## Mo2Fe3Si (P63/mmc)
DFT-r2SCAN results
energy above the convex hull: 23 meV per atom
cohesive energy per atom: 5.17 eV per atom
density of states at the Fermi energy: 0.50 per eV per atom
γ_bare: 7.14 mJ/(mol K²)
density: 8.44 g cm⁻³

## InZnAg2Sr (Imm2)
DFT-r2SCAN results
energy above the convex hull: 50 meV per atom
cohesive energy per atom: 2.55 eV per atom
density of states at the Fermi energy: 0.40 per eV per atom
γ_bare: 4.75 mJ/(mol K²)
density: 6.86 g cm⁻³